According to r2SCAN+rVV10 shifted to the HSE06 gap, C₁₀H₁₄CuO₄ (P2₁/c, #14) has a threshold energy for direct absorption of 1 per micrometer of 4.66 eV, a calculated energy difference ΔE (absorption onset minus band gap) of 0.97 eV, a threshold energy for direct absorption of 10 per micrometer of 4.84 eV, a direct-transition absorption coefficient α(589 nm) of 0.00 per μm and a photovoltaic efficiency limit of a 0.5 μm film from direct optical transitions of 0.1 %.